When PdGa2 (Fm-3m) is calculated with the relaxation of a second structure type (r2SCAN), the calculated Eg^KS(rutile phase) − Eg^KS(initial phase) is 0.00 eV and the relative change in volume on going to the rutile phase is 16.5 %.